First-principles data

| Crystal | Symmetry | Theory | Net moment [μB per atom] |
|---|---|---|---|
| Zn₃Ge₇P₆ | P4̄2m | r²SCAN | 0.00 |